When 8H-ZnS in P63mc is calculated with r2SCAN, the formation energy per atom is -0.98 eV per atom. Measurements on ZnS (zinc blende, F-43m) find a formation enthalpy of -203 kJ/mol, or -1.05 eV/atom (298 K).
When tetragonal In4SnBi4 in I4/m, tetragonal is calculated with r²SCAN+rVV10, the formation energy per atom is 0.10 eV per atom.
We ran r2SCAN on Cu in hcp Co at 600 K and found that its segregation free energy at grain boundaries (ΔF_seg) is -0.016 eV, its segregation energy at the most favorable site is -0.033 eV and its volume misfit of the solute atom is 1.221 Å³.
When tetragonal Ni2AuIn in P4/mmm, tetragonal is calculated with r2SCAN, the shear modulus is 65.5 GPa, the modulus of elasticity is 173 GPa, the Poisson ratio (ν) is 0.32, the crystal density is 12.4 g/cm3, the B is 164 GPa and the universal anisotropy is 0.77.
We ran PET-OMat-S (machine-learned potential) on tetragonal KSbTe2 in P4mm, tetragonal and found that its lowest optical phonon frequency at Γ (imaginary shown as negative) is -93.53 cm-1.
We ran r²SCAN+SOC on rocksaline MgMoN2 ([0001] axis strained uniaxially by -1%) and found that its strain energy E_s is 1.625 meV atom⁻¹ and its stress along the uniaxial loading direction (positive for tension) is -5.417 GPa.
We ran PBEsol on hexagonal Ti3Pd2PtIn3 in P-62m, hexagonal (+3.6% axial strain along [0001] at fixed cross-section) and found that its magnetic moment is 0.13 μ_B/atom.
We ran r²SCAN shifted to the HSE06 gap + SOC on CsBiMo2O8 in P-3 and found that its photon energy at which the direct absorption coefficient reaches 1 μm⁻¹ is 4.22 eV, its theoretical absorption threshold measured from the band-gap energy is 0.01 eV, its photon energy at which the direct absorption coefficient reaches 10 μm⁻¹ is 4.23 eV, its direct absorption coefficient at 589 nm is 0.00 per μm and its ideal solar cell efficiency for a 0.5 μm thick absorber with direct absorption only is 0.0 %.
When hexagonal La3RuAl3Si2 in P-62m, hexagonal is calculated with r2SCAN, the reflectivity at 450 nm is 52 %, the reflectivity at 550 nm is 52 %, the reflectivity at 633 nm is 50 % and the reflectivity at 650 nm is 50 %.
When tetragonal Y6Ru4ZnCd in P4/mmm, tetragonal ([001] axis strained uniaxially by -0.75%) is calculated with PBEsol (remark: doubtful), the strain energy E_s is 0.245 meV atom⁻¹.
We ran r2SCAN on monoclinic AgSn2As3 in Cc, monoclinic and found that its K_0 is 56 GPa.
When monoclinic RhSbBr6 in C2, monoclinic is calculated with r²SCAN+rVV10, the 4d orbital population per Rh atom (occupied states) is 7.8, the VBM-referenced center of mass of the occupied Rh 4d partial DOS is -2.64 eV, the 5s orbital population per Sb atom (occupied states) is 2.0, the VBM-referenced center of mass of the occupied Sb 5s partial DOS is -8.08 eV, the 5p orbital population per Sb atom (occupied states) is 2.1 and the 4p orbital population per Br atom (occupied states) is 5.2.
When Cu(111) on a cubic perovskite-structured KMgF3(110) substrate is calculated with r²SCAN+rVV10 (remark: this method failed a lab check: a work of adhesion's change between two substrates), the interfacial work of separation is 0.51 J m-2, the work of adhesion (lesser of the work of separation and twice the metal surface energy) is 0.51 J m-2 and the wetting angle is 136 degrees.
We ran r2SCAN on monoclinic MgV2Pd8 in C2/m, monoclinic and found that its ρλ product along the least favorable axis is 23.9 ×10⁻¹⁶ Ω m².
We ran r²SCAN+U on rhombohedral NiFe3Sb2(PO4)6 in R3, rhombohedral and found that its theoretical min. direct gap is 0.54 eV and its theoretical E_g^SOC is 0.51 eV.
We ran r2SCAN on monoclinic Tl3Pu2VS6 in C2/m, monoclinic and found that its mean Bader basin volume V_Bader of Tl is 29.5 Å³, its mean Bader basin volume V_Bader of Pu is 20.2 Å³, its mean Bader basin volume V_Bader of V is 11.0 Å³ and its mean Bader basin volume V_Bader of S is 27.0 Å³.